When Cs<sub>2</sub>PbF<sub>6</sub> (cesium lead fluoride) [P-3m1] is calculated with r2SCAN meta-GGA, the density is 5.45 g/cm³, the energy above competing phases is -65 meV/atom and the cohesive energy is 3.71 eV/atom.